{"compound": "SrHfO3(010) [Pnma]/PbTiO3(100) [P4mm] heterostructure", "method": "r2SCAN+rVV10 with HSE06 band edges", "valence band offset (SrHfO3 relative to PbTiO3) [eV]": -1.22, "conduction band offset (SrHfO3 relative to PbTiO3) [eV]": 1.66}
{"compound": "ZnSe(110) [F-43m]/HfO2(110) [Fm-3m] stack", "method": "r2SCAN+rVV10", "work of separation per unit area [J/m^2]": 0.713, "shortest nearest-neighbor distance across the interface [Å]": 1.86, "interfacial dipole energy [eV]": 1.91}
{"compound": "TlV3O9", "space_group": "C2/c", "method": "r²SCAN", "K_0 [GPa]": 27}
{"compound": "BaSiF6", "space_group": "R-3m", "method": "r²SCAN", "V_zz(F) [×10²¹ V/m²]": 10.3, "F quadrupolar asymmetry parameter η_Q": 0.29}
{"compound": "Na4MgSi2Se6", "space_group": "C2", "system": "holes", "method": "HSE06 with spin–orbit coupling", "largest ratio of power factor to scattering time at 300 K [×10¹⁰ W/(m K² s)]": 11, "largest ratio of power factor to scattering time at 600 K [×10¹⁰ W/(m K² s)]": 18, "largest ratio of power factor to scattering time at 900 K [×10¹⁰ W/(m K² s)]": 20}
{"compound": "Fd-3m Si(100) on Fm-3m Ar(100)", "method": "r2SCAN+rVV10 with HSE06 band edges", "valence band offset (Si relative to Ar) [eV]": 5.87, "conduction band offset (Si relative to Ar) [eV]": -3.42}
{"compound": "Ca5Te3O14", "space_group": "Cmce", "method": "r²SCAN", "m_h* along a [m0]": 2.1, "b-axis hole effective mass [m0]": 2.7, "c-axis hole mass m_h,c [m0]": 42}
{"compound": "Ir on a 3C-SiC(001) substrate", "method": "r²SCAN", "specific interface energy γ_i [J/m^2]": 1.17}
{"compound": "alpha-Al2O3", "space_group": "R-3c", "system": "complex of a missing aluminum atom and the hydrogen interstitial", "method": "PBE0", "(0/-1) level relative to the valence band maximum [eV]": 1.74, "(-1/-2) level relative to the valence band maximum [eV]": 2.15}
{"compound": "Th2NBr3", "space_group": "C2/m", "method": "r2SCAN+rVV10", "ΔH_f [eV/atom]": -1.9}
{"compound": "Ti3InO", "space_group": "Pm-3m", "method": "r²SCAN", "net spin moment [Bohr magnetons per atom]": 0.6}
{"compound": "La2Pd4InAl3", "space_group": "C222", "system": "neutral Pd-on-Al antisite (4-fold site), 30-atom cell, from the pure elements", "method": "SevenNet-0 (machine-learned potential)", "remark": "doubtful: it relaxed to a cell whose proportions differ from the given one's by over 8%", "formation energy E_f [eV]": 0.0}
{"compound": "CuAu3 (110)", "space_group": "Pm-3m", "system": "outermost layer half a layer of CuAu, subsurface 2 Au", "method": "r²SCAN", "half the trace of the surface stress tensor (tensile positive) [N/m]": 1.9}
{"compound": "Rb2Al2Sb2O7", "space_group": "P-3m1", "system": "holes", "method": "r2SCAN with spin–orbit coupling", "thermopower S with 1e+18 carriers/cm³ at 600 K [uV/K]": 802, "thermopower S with 1e+19 carriers/cm³ at 600 K [uV/K]": 603, "thermopower S with 1e+20 carriers/cm³ at 600 K [uV/K]": 405, "thermopower S with 1e+21 carriers/cm³ at 600 K [uV/K]": 205}
{"compound": "HgICl2", "space_group": "P-1", "method": "HSE06", "calculated smallest direct gap [eV]": 0.70, "calculated electronic band gap E_g with SOC included [eV]": 0.65, "calculated E_g^dir (with SOC) [eV]": 0.67}
{"compound": "Cs4RuO4 (001)", "space_group": "I4/m", "system": "11.8 Å film", "method": "BEEF-vdW", "remark": "not the ground state; doubtful: it includes the strain energy of another functional's geometry", "E_surf [J/m^2]": 0.2}